First-principles data

formula & space group & functional & remark & result \\
\hline
Fe$_6$GaMg & P4/mmm, no. 123 & DFT-HSE06 & doubtful: it relaxed to a cell whose proportions differ from the given one's by over 8% & unit cell volume 106.6 Å³; number of formula units Z 1; volume per atom 13.33 Å³ \\
CaO$_6$Sb$_2$ & C2/m, no. 12 & DFT (LDA) & - & unit cell volume 250.0 Å³; number of formula units Z 2 \\